DFT results

| crystal | symmetry | system | functional | remark | specific surface energy [J/m2] |
|---|---|---|---|---|---|
| AgCd2GaS4 | Pmn21 | (010) surface, ending in S over Ag | DFT-r2SCAN | - | 0.47 |
| cubic Zr3N4(211) surface | - | - | DFT-r2SCAN | may be polar | 2.08 |
| rhombohedral Ta6Nb(21-31) surface | R-3, No. 148 | - | DFT-r2SCAN | - | 2.53 |
| orthorhombic Ti6VRh5(010) surface | Cmmm, No. 65 | 6.4 Å thick film | MACE-MPA-0 (machine-learned potential) | - | 1.86 |
| tetragonal Hf2Al(332) surface | I4/mcm, No. 140 | - | DFT-PBEsol | perhaps lowered by a distortion | 2.00 |
| tetragonal Cs2TiBr5I(100) surface | I4mm, No. 107 | 15.3 Å thick film | PET-MAD-S 1.6 (machine-learned potential) | - | 0.11 |
| orthorhombic CdInAsS(010) surface | Pmn2_1, No. 31 | - | DFT-r2SCAN | - | 0.41 |
| orthorhombic Sc2Nb3Si4(100) surface | Pnma, No. 62 | top layer a half layer of Sc, then Si | DFT-r2SCAN | - | 2.35 |
| hexagonal CaIn2(10-12) surface | P6_3/mmc, No. 194 | top layer In, then In and 2 Ca | DFT-r2SCAN | - | 0.78 |
| orthorhombic Al2GeO5(101) surface | Pnnm, No. 58 | top layer O, then O and AlGe | DFT-r2SCAN | - | 1.22 |
| hexagonal Zr2Sn(21-30) surface | P6_3/mmc, No. 194 | - | DFT-r2SCAN | - | 1.51 |
| monoclinic RhPt8Al2(001) surface | C2/m, No. 12 | 17.7 Å thick film | HSEsol | doubtful: it includes the strain energy of another functional's geometry | 2.12 |
| tetragonal Cu2MgSiTe4(001) surface | I-42m, No. 121 | - | r²SCAN+rVV10 | may be polar | 1.00 |
| orthorhombic Ba6Ni3O10(001) surface | Immm, No. 71 | - | DFT-r2SCAN | - | 0.44 |
| cubic LiAuGe2Cl6(100) surface | Pa-3, No. 205 | - | DFT-r2SCAN | - | 0.09 |
| cubic ordered Mg0.75Zn0.25Se(211) surface | P-43m, No. 215 | - | DFT-r2SCAN | - | 0.70 |